Simulation summary

When NaBaZr2O6 [P4/mmm] is calculated with DFT-LDA, the volume of the unit cell is 141.1 Å³ and the number of atoms in the cell is 10. We ran PET-OMat-S (machine-learned potential) on MgSnO2 [R3m] and found that its volume of the unit cell (hexagonal axes) is 379.8 Å³ and its number of atoms in the cell is 24. We ran DFT (r2SCAN) on TeS [P1] (remark: doubtful: it relaxed to a cell whose proportions differ from the given one's by over 8%) and found that its volume of the unit cell (Z = 3) is 185.2 Å³ and its volume per atom is 30.86 Å³. When full-Heusler LuPd2Sn is calculated with DFT-LDA, the volume of the unit cell (Z = 4) is 282.9 Å³. We ran r²SCAN+D3(BJ) on RhNbO4 [P2/c] and found that its volume of the unit cell (Z = 2) is 131.0 Å³. We ran SevenNet-l3i5 (machine-learned potential) on ZrTi3O8 [Cm] and found that its volume of the unit cell (24 atoms) is 312.6 Å³. When SrYAuS3 [C2/m] is calculated with DFT (PBEsol), the volume of the unit cell is 535.2 Å³ and the number of atoms in the cell is 24. When Zr2TiNbN4 [P3m1] is calculated with vdW-DF3-opt2, the volume of the unit cell (8 atoms) is 88.00 Å³. We ran DFT (r2SCAN) on Si2GeP4 [P21/m] and found that its volume of the unit cell (Z = 2) is 309.3 Å³ and its volume per atom is 22.09 Å³. We ran DFT (PBEsol) on GeSiO4 [P21] and found that its volume of the unit cell is 177.2 Å³, its number of formula units Z is 2 and its volume per atom is 14.77 Å³. We ran r²SCAN+rVV10 on ScAsO4 [I41/a] and found that its volume of the unit cell is 245.5 Å³ and its number of formula units Z is 4. When CsIO4 [Pnma] is calculated with DFT (r2SCAN), the volume of the unit cell (24 atoms) is 509.3 Å³.